[r2SCAN+SOC] NbO [Pm-3m], Gd substituting for Nb, 1 in 12: density of states within about 0.4 eV of the Fermi level = 0.301 states/eV per atom, net spin moment of the cell = 6.979 μB, largest spin moment on one atom = 6.769 μB, largest orbital moment on one atom, in size = 0.006 μB
[r2SCAN+rVV10] Pd(NH3)2(NO2)2 [P-1]: theoretical least direct gap = 2.67 eV
[HSE06] C20H16 [#2]: theoretical least direct gap = 3.71 eV, theoretical band gap with spin-orbit coupling = 3.71 eV
[r2SCAN] Pd5Ca [#191]: unscreened plasma energy of free electrons = 4.97 eV, least unscreened plasma energy over polarisations = 4.58 eV, lowest plasmon = 7.70 eV, plasmonic quality −ε1/ε2 at 633 nm = 0.65, sunlight absorbed by an opaque piece = 33 %, daylight through a 10 nm film = 27 %
[r2SCAN] RuCo3La2Si4 [#115]: bulk modulus = 116 GPa
[r2SCAN] Sn2RuMg8 [#71]: energy of formation = -0.11 eV per atom
[HSE06] rutile titanium(IV) oxide [#136], substitutional Pt impurity at the Ti site (Pt_Ti): transition level above valence band (+2/+1) = 0.39 eV, transition level below conduction band (+2/+1) = 3.01 eV, transition level above valence band (+1/0) = 0.61 eV, transition level below conduction band (+1/0) = 2.80 eV, transition level above valence band (0/-1) = 2.89 eV, transition level below conduction band (0/-1) = 0.51 eV
[PBEsol] NiPtAg4Cu10 [Pm]: density of states within about 0.4 eV of the Fermi level = 0.398 states/eV per atom
[LDA] Ca4SrS5(100) surface [#12], d_slab = 11.6 Å: surface electron affinity = 3.34 eV
[r2SCAN+rVV10] W2S2SeTe [P3m1]: lattice constant a = 3.284 Å, lattice constant c = 26.26 Å
[r2SCAN] FeCr3Zr2 [#38]: states at the Fermi level = 0.88 per eV per atom
[r2SCAN] FeAl [R-3m]: log moment slope with log volume = 0.71, hydrostatic bulk modulus = 134 GPa [experiment: FeAl (B2, Pm-3m): bulk modulus = 152 GPa]
[r2SCAN+rVV10] NaBr(100)/CaPtF6(11-20) junction: work of separation = 0.39 J/m², shortest distance across = 2.18 Å, interface dipole = -0.58 eV
[r2SCAN+DMFT at 600 K] IrNiO4 [#13], double counting: following, bands: r2scan, kelvin: 600: magnetic ions' share of the states at the poorer edge of the gap by DMFT, taken as 0 if there is no gap or a wide band sets it = 0.00 %
[r2SCAN] Sc3Ni8Ga4 [Fm-3m]: states at the Fermi level = 0.74 per eV per atom
[LDA (VWN)] spinel V2MgO4 [#227], +3% equibiaxial strain in (001) (remark: not the ground state): net moment = 0.52 μB per atom
[r2SCAN+SOC] half-Heusler BiNiSc (remark: The undoped crystal's own electrons and holes change the coefficient by 10 μV/K or more up to 10¹⁸ per cm³ at 300 K, up to 10²⁰ at 600 K and up to 10²⁰ at 900 K, and the second set's often at heavier doping and lower temperature too. Those values, of which some even have their sign reversed, hang on the gap, and on giving electrons and holes the same relaxation time. HSE06 gives these bands a gap of 0.18 eV): undoped Seebeck coefficient with scattering by density of states (300 K) = 308 μV/K, undoped Seebeck coefficient with scattering by density of states (600 K) = 168 μV/K, undoped Seebeck coefficient with scattering by density of states (900 K) = 119 μV/K
[r2SCAN] InNiPt2 [#123]: interband ε2 (3 eV) = 11, interband ε2 (5 eV) = 6.5
[r2SCAN+rVV10] PtIrB(100) surface [#62]: work function = 5.48 eV
[r2SCAN+SOC] Ba3Sr3Sb2N2 [P63/mmc], electrons (remark: The undoped crystal's own electrons and holes change the coefficient by 10 μV/K or more up to 10¹⁸ per cm³ at 900 K, and the second set's often at heavier doping and lower temperature too. Those values hang on the gap, and on giving electrons and holes the same relaxation time. r2SCAN usually makes a gap too narrow. HSE06 gives these bands a gap of 1.25 eV): Seebeck coefficient at 300 K (doping 1e+18 per cm³) = -464 μV/K, Seebeck coefficient at 300 K (doping 1e+19 per cm³) = -271 μV/K, Seebeck coefficient at 300 K (doping 1e+20 per cm³) = -117 μV/K, Seebeck coefficient at 300 K (doping 1e+21 per cm³) = -36 μV/K
[MS0] Zn4SSe2Te [#25], strained +1.2% in shear between [100] and [010]: theoretical band gap = 1.49 eV
[SevenNet-0 (machine-learned potential)] Pd2Pt2NiCu3 [P4/mmm], 2 + 2 superlattice: shear modulus (Hill average) = 52.77 GPa, Young's modulus (Hill average) = 144.9 GPa, elastic constant C11 = 231.9 GPa, elastic constant C12 = 170.4 GPa, elastic constant C13 = 168.5 GPa, elastic constant C33 = 231.3 GPa
[r2SCAN+rVV10] RuSrGe [#129]: interband ε2 (3 eV) = 10, interband ε2 (5 eV) = 7.1
[r2SCAN+rVV10] PbKCsCl4 [#107]: electron mass (in the ab plane) = 0.33 m_e, electron mass (along c) = 5.3 m_e